CrNi6As in P4/mmm
functional: DFT-PBEsol
volume of the unit cell (Z = 1): 87.04 Å³

HfAuAl in F-43m
functional: DFT-r2SCAN
cell volume V (12 atoms): 244.1 Å³